First-principles data

* ErAu2 on InGaP2(001): r2SCAN meta-GGA interfacial energy γ -0.07 J/m²
* MnFe3Ga2 (C2/c): r2SCAN meta-GGA incompressibility 139 GPa
* PrAgAl3 (I4mm): PBEsol+U net magnetization 0.42 μ_B/atom
* HfIn₂I₆ (R3̄): r2SCAN+rVV10 shifted to the HSE06 gap ordinary refractive index at 589 nm 2.94, refractive index at 589 nm for light polarized along c 2.52